r²SCAN run on Mn3ZnC2 (P63/mmc) finished: ε″ (interband, 3 eV) = 13, ε″ (interband, 5 eV) = 10
r²SCAN run on HfPdAl (P-62c) finished: ε″ (interband, 0.5 eV) = 33, ε″ (interband, 0.75 eV) = 40, ε″ (interband, 1 eV) = 32, ε″ (interband, 1.25 eV) = 31, ε″ (interband, 1.5 eV) = 31, ε″ (interband, 2 eV) = 26
r²SCAN run on Sc5Cu4Ga (P4/mmm) finished: ε″ (interband, 0.5 eV) = 73, ε″ (interband, 0.75 eV) = 23, ε″ (interband, 1 eV) = 15, ε″ (interband, 1.25 eV) = 12, ε″ (interband, 1.5 eV) = 12, ε″ (interband, 2 eV) = 11
r²SCAN run on DyRhZn (Pnma) finished: ε″ (interband, 3 eV) = 16, ε″ (interband, 5 eV) = 5.9
r²SCAN run on ThNi2Ge2 (I4/mmm) finished: ε″ (interband, 0.5 eV) = 32, ε″ (interband, 0.75 eV) = 21, ε″ (interband, 1 eV) = 14, ε″ (interband, 1.25 eV) = 11, ε″ (interband, 1.5 eV) = 15, ε″ (interband, 2 eV) = 15
r²SCAN run on V2RuB2 (P4/mbm) finished: ε″ (interband, 0.5 eV) = 110, ε″ (interband, 0.75 eV) = 50, ε″ (interband, 1 eV) = 37, ε″ (interband, 1.25 eV) = 37, ε″ (interband, 1.5 eV) = 30, ε″ (interband, 2 eV) = 24
r²SCAN run on LaCu3Zn2 (Cmcm) finished: ε″ (interband, 0.5 eV) = 118, ε″ (interband, 0.75 eV) = 73, ε″ (interband, 1 eV) = 48, ε″ (interband, 1.25 eV) = 28, ε″ (interband, 1.5 eV) = 22, ε″ (interband, 2 eV) = 16
r2SCAN+rVV10 run on Ba2IrInN (P4/mmm) finished: ε″ (interband, 0.5 eV) = 72, ε″ (interband, 0.75 eV) = 41, ε″ (interband, 1 eV) = 38, ε″ (interband, 1.25 eV) = 28, ε″ (interband, 1.5 eV) = 15, ε″ (interband, 2 eV) = 6.5
r²SCAN run on Ce3InC (Pm-3m) finished: ε″ (interband, 0.5 eV) = 20, ε″ (interband, 0.75 eV) = 45, ε″ (interband, 1 eV) = 40, ε″ (interband, 1.25 eV) = 26, ε″ (interband, 1.5 eV) = 22, ε″ (interband, 2 eV) = 17
r²SCAN run on Mg6Ga8Al (R-3) finished: ε″ (interband, 0.5 eV) = 196, ε″ (interband, 0.75 eV) = 123, ε″ (interband, 1 eV) = 72, ε″ (interband, 1.25 eV) = 44, ε″ (interband, 1.5 eV) = 30, ε″ (interband, 2 eV) = 16
r²SCAN run on Y4BS3 (Cmmm) finished: ε″ (interband, 0.5 eV) = 5.8, ε″ (interband, 0.75 eV) = 7.4, ε″ (interband, 1 eV) = 11, ε″ (interband, 1.25 eV) = 13, ε″ (interband, 1.5 eV) = 10, ε″ (interband, 2 eV) = 7.0
r²SCAN run on HfRuGa (P-62m) finished: ε″ (interband, 3 eV) = 19, ε″ (interband, 5 eV) = 13
r²SCAN run on Mn3Ga (P4mm) finished: ε″ (interband, 0.5 eV) = 91, ε″ (interband, 0.75 eV) = 52, ε″ (interband, 1 eV) = 48, ε″ (interband, 1.25 eV) = 32, ε″ (interband, 1.5 eV) = 21, ε″ (interband, 2 eV) = 20
r²SCAN run on Rh2HfAl (Fm-3m) finished: ε″ (interband, 3 eV) = 12, ε″ (interband, 5 eV) = 15
r²SCAN run on Zr2AsTe (P63/mmc) finished: ε″ (interband, 3 eV) = 8.5, ε″ (interband, 5 eV) = 11
r²SCAN run on Fe2RuSi (Pmmm) finished: ε″ (interband, 0.5 eV) = 44, ε″ (interband, 0.75 eV) = 31, ε″ (interband, 1 eV) = 31, ε″ (interband, 1.25 eV) = 36, ε″ (interband, 1.5 eV) = 32, ε″ (interband, 2 eV) = 30